DFT results

1. CaCu9Zn2 (I41/amd): DFT-r2SCAN Bader volume averaged over Ca sites 13.3 Å3, Bader volume averaged over Cu sites 13.9 Å3, Bader volume averaged over Zn sites 12.7 Å3
2. NbNiGa (F-43m): DFT-r2SCAN gravimetric heat capacity at constant volume (298 K) 0.310 J g⁻¹ K⁻¹
3. 2H-AlP, valence-band holes: HSE06 + spin-orbit coupling maximum S²σ/τ at 300 K for abs(S) ≥ 100 μV/K 7.9 ×10¹⁰ W/(m K² s)
4. P6222 NbSi2(0001) on Fm-3m ErSb(100): r²SCAN+rVV10 work per unit area to separate the interface into two free surfaces 2.05 J/m2, minimum interfacial distance 2.75 Å, work function of the film minus that of the substrate 0.05 eV
5. Y2CoZnC (P4/mmm): DFT-r2SCAN zz component of the Zn electric-field-gradient tensor in its principal axis system -1.64 ×10²¹ V/m², η of the EFG at Zn 0.00, abs(CQ) for Zn 4.85 MHz, maximum zinc nuclear quadrupole resonance (NQR) frequency 1.45 MHz, zz component of the C electric-field-gradient tensor in its principal axis system -2.57 ×10²¹ V/m², η of the EFG at C 0.00
6. Ba3Sr3As2P4 (P-62m): r²SCAN+rVV10 closest P–P contact distance 2.37 Å, closest As–As contact distance 2.43 Å, distance between the nearest barium and phosphorus atoms 3.14 Å, distance between the nearest strontium and arsenic atoms 3.27 Å
7. Cs2MgU2Te6 (C2/m): r²SCAN+rVV10 atomic volume 41 A^3/atom
8. SrGa2O4 (P21): DFT-r2SCAN stiffness matrix element C44 44.1 GPa, stiffness matrix element C55 49.0 GPa, stiffness matrix element C66 34.9 GPa, stiffness matrix element C15 7.9 GPa, stiffness matrix element C25 -3.3 GPa, stiffness matrix element C35 1.7 GPa
9. Li2RaP2 (I4/mmm): r²SCAN shifted to the HSE06 gap theoretical energy difference ΔE (absorption onset minus band gap) 0.71 eV, direct absorption onset at α = 10 μm⁻¹ 2.15 eV, linear absorption coefficient (direct transitions, 589 nm) 7.7 per μm, η_max of an ideal 0.5 μm thick solar cell (direct transitions only) 16.8 %
10. LiNbO3-type LiUO3: r²SCAN+U and HSE06 electronic dielectric constant 4.33, phonon contribution to the static permittivity 20.4, refractive index 2.08, birefringence magnitude 0.067, electronic zero-frequency reflectivity R(0) 0.123, electronic dipole polarizability 8.04 Å³ per formula unit
11. Sr3Ta2O8 (C2/c): DFT-r2SCAN shear modulus G 39.2 GPa, elastic modulus (E) 103 GPa, lateral contraction ratio ν 0.32, theoretical density 6.28 g/cc, hydrostatic bulk modulus 91.7 GPa, universal elastic anisotropy (AU) 0.73
12. In4N3Sb (Pm): DFT-HSE06 atomic volume 19 A^3/atom
13. MgIr4Zn2Ge (P4/mmm): DFT-r2SCAN iridium 5d occupation number per atom 8.4, occupied Ir 5d band centre relative to EF -2.66 eV, zinc 3d occupation number per atom 10, occupied Zn 3d band centre relative to EF -7.08 eV, germanium 4s occupation number per atom 1.4, occupied Ge 4s band centre relative to EF -10.15 eV
14. Ba2IrTaO6 (Fm-3m): DFT-r2SCAN stiffness matrix element C11 367 GPa, stiffness matrix element C12 98.7 GPa, stiffness matrix element C44 77.2 GPa
15. amorphous Ta48Ti26W26 oxide: r²SCAN with HSE06's shift (remark: a learned potential made the glass) theoretical Eg (Tauc) 4.13 eV, refractive index (633 nm) 2.103
16. NaRe2O2Cl6 (Immm): r²SCAN+rVV10 imaginary part of the dielectric constant due to interband transitions at 3 eV 4.2, imaginary part of the dielectric constant due to interband transitions at 5 eV 3.4
17. Cu2InAlSe4 (Fmm2): DFT-r2SCAN unit-cell parameter a 8.052 Å, unit cell dimension b 8.053 Å, c-axis lattice parameter 11.35 Å, theoretical density 5.278 g/cc, average nearest-neighbor distance 2.438 Å
18. α-Al2O3: DFT-HSE06 theoretical minimum direct band gap 8.10 eV [measured: band gap = 8.8 eV (α, direct)]
19. MgV6O5F19 (P1): r²SCAN+U+rVV10 shifted to the HSE06 gap refractive index n for 589 nm light polarised almost normal to the a–b plane 1.84, index of refraction at 18° to the a-axis for a wavelength of 589 nm 1.85, principal refractive index at 589 nm (16° from b) 2.03
20. K2GeO2 (P-1): DFT-HSE06 theoretical VBM–CBM gap 2.7 eV
21. PdSO4 (P42/m), at 600 K: DFT-r2SCAN lattice thermal conductivity (κl) along [100] 6.0 W/m-K, κ_lat (b axis) 6.0 W/m-K, phonon thermal conductivity parallel to c 6.8 W/m-K
22. ZrCo2Si2 (I4/mmm), (103) surface, ending in Co over Si: DFT-r2SCAN displacement of surface cobalt atoms away from the middle of the slab -0.24 Å
23. Pd6B (Fddd): DFT-r2SCAN imaginary part of the dielectric constant due to interband transitions at 0.5 eV 42, imaginary part of the dielectric constant due to interband transitions at 0.75 eV 46, imaginary part of the dielectric constant due to interband transitions at 1 eV 36, imaginary part of the dielectric constant due to interband transitions at 1.25 eV 28, imaginary part of the dielectric constant due to interband transitions at 1.5 eV 23, imaginary part of the dielectric constant due to interband transitions at 2 eV 17
24. Hf2RhAu3 (P4mm): DFT-r2SCAN electron-phonon coupling strength 0.60, relative contribution of the three lowest phonon branches to λ 57 %, superconducting critical temperature Tc 1.1 K, anisotropic superconducting transition temperature 1.7 K, McMillan superconducting critical temperature 1.3 K, critical temperature Tc estimated with the Allen–Dynes equation 1.4 K
25. TaO2(100)/ScPt3(111): r²SCAN+rVV10 work per unit area to separate the interface into two free surfaces 2.42 J/m2, minimum interfacial distance 2.04 Å, work function of the film minus that of the substrate -0.495 eV
26. LiNbOsPb (F-43m): DFT-PBEsol frequency of the lowest Γ-point optical mode (negative values denote imaginary frequencies) 150.7 cm⁻¹, mean electronic dielectric constant ε∞ 27.75, n_avg (long-wavelength limit, mean over directions) 5.268, birefringence (ne − no) 0.000
27. Y3ZnIn3Ge2 (P-62m): DFT-r2SCAN zz component of the Y electric-field-gradient tensor in its principal axis system 2.69 ×10²¹ V/m², η of the EFG at Y 0.03, zz component of the Zn electric-field-gradient tensor in its principal axis system -1.43 ×10²¹ V/m², η of the EFG at Zn 0.00, abs(CQ) for Zn 4.23 MHz, maximum zinc nuclear quadrupole resonance (NQR) frequency 1.27 MHz
28. MgCu3B (Pm-3m): DFT (LDA) frequency of the lowest Γ-point optical mode (negative values denote imaginary frequencies) -31.06 cm⁻¹
29. La2HgC2 (C2/c): DFT-r2SCAN lightness (L*) 78, a* coordinate in CIELAB color space -3, CIELAB b* 14, CIE 1976 a,b chroma 14
30. Bi4Ru2O11 (P-1): r²SCAN shifted to the HSE06 gap refractive index n (λ → ∞) 3.03, electronic dielectric constant 9.19, refractive index at a wavelength of 589 nm 3.98, birefringence in the long-wavelength limit 0.100, double refraction for 589 nm light 0.817, direct absorption onset at α = 1 μm⁻¹ 1.44 eV
31. In2TeO6 (P42/mnm): DFT-r2SCAN E(VB) − E(VB−1) 0.21 eV
32. SnB4S7 (Pmn21): DFT-r2SCAN (remark: signs depend on the cell's orientation) d33 coefficient for second-harmonic generation -13.3 pm/V, d31 coefficient for second-harmonic generation 12.1 pm/V, d32 coefficient for second-harmonic generation 6.38 pm/V